First-principles data

Crystal  Symmetry  System  experiment  Theory  Remark  Result
Nb₅Ir₇  No. 25  pressurized to 12 GPa  -  DFT (PBEsol)  -  cell volume per atom 14.7 Å³/atom
Tl₂CaO₂  No. 166  -  -  r2SCAN+rVV10  -  distance to the convex hull 0.0 meV atom⁻¹; cohesion energy 4.27 eV atom⁻¹; crystallographic density Dx 8.45 g/cm^3; ΔEf with SOC -1.696 eV atom⁻¹
MgAl₂S₄  No. 62  Eu replacing Mg, defect formation energy minimized over growth conditions  -  r2SCAN with HSE06 band edges  -  formation energy at the VBM for charge state +1 -0.49 eV; formation energy at the VBM for charge state 0 1.09 eV; formation energy at the VBM for charge state -1 5.21 eV
Cs₂NaCoF₆  No. 12  -  -  r2SCAN+U  -  number of electrons in occupied 5p states per Cs atom 5.9; band center ε_5p − E_VBM of occupied Cs states -4.95 eV; number of electrons in occupied 3d states per Co atom 6.6; band center ε_3d − E_VBM of occupied Co states -4.24 eV; number of electrons in occupied 2p states per F atom 5.7; band center ε_2p − E_VBM of occupied F states -1.78 eV
cubic Laves phase NdIr₂ (311)  -  -  -  DFT (PBEsol)  -  E_surf 2.07 J/m2
Ca2LaSbO6  Pc  -  -  DFT (r2SCAN)  -  Sb NQCC (absolute value) 31.9 MHz; position of the highest-frequency peak in the antimony NQR spectrum 8.97 MHz
RbK₂IBr₄  No. 15  -  -  r2SCAN+rVV10  -  distance to the convex hull 100 meV atom⁻¹; cohesion energy 2.69 eV atom⁻¹; crystallographic density Dx 3.20 g/cm^3; ΔEf with SOC -1.434 eV atom⁻¹
NdPd₂Si  No. 62  -  -  DFT (r2SCAN)  -  superconducting transition temperature for μ* = 0.10 without 4f moments 1.1 K; superconducting transition temperature for μ* = 0.16 without 4f moments 0.29 K
Li₂LuBiTe₄  No. 10  -  -  BEEF-vdW  doubtful  electron effective mass m* 0.24 m_0
Ba₈IrPd₃  No. 21  -  -  DFT (r2SCAN)  metallic, and in good metals electrons carry most of the heat  Pugh's ductility index (B/G) 1.95; P-wave velocity VP 2.29 km s⁻¹; transverse elastic wave velocity vt 1.26 km s⁻¹; mean sound speed 1.41 km s⁻¹; Debye temperature θD 117 K; κph,min 0.21 W/m-K
MnF4  I41md  -  -  r2SCAN+U shifted to the HSE06 gap  -  energy at which direct absorption first reaches 1 per micrometre 4.12 eV; calculated offset of the absorption onset above the band gap 0.19 eV; energy at which direct absorption first reaches 10 per micrometre 4.50 eV; optical absorption coefficient for vertical transitions at a wavelength of 589 nm 0.00 per μm; η_max of an ideal 0.5 μm thick solar cell (direct transitions only) 0.0 %
Y₂CoB₁₀ (100)  No. 55  outermost layer a half-occupied layer of YB₂, subsurface B  -  DFT (r2SCAN)  -  electron work function 4.64 eV
bronze-phase TiO₂  -  -  TiO2 (rutile, P42/mnm): static permittivity 173 (single crystal, along the principal crystal axis)  DFT (r2SCAN)  -  static k value 29.8
FeF₃  No. 194  -  -  r2SCAN+U  -  modulus of rigidity 54 GPa; tensile modulus 140 GPa
Rb3KAg2P2  Pm  -  -  r2SCAN+rVV10  -  distance to the convex hull 4 meV atom⁻¹; cohesion energy 2.52 eV atom⁻¹; crystallographic density Dx 4.01 g/cm^3
La3ZnAlS7  P63  -  -  r2SCAN shifted to the HSE06 gap  -  long-wavelength index of refraction 2.44; high-frequency dielectric constant 5.96; optical constant n at 589 nm 2.57; birefringence in the long-wavelength limit 0.095; birefringence value (Δn) at λ = 589 nm 0.110; reciprocal dispersive power 15